First-principles data

Compound; Symmetry; System; Functional; Surface energy [J/m2]
SrCu2Sn2; C2/m; (001) surface, ending in Sn over Cu; DFT (r2SCAN); 1.13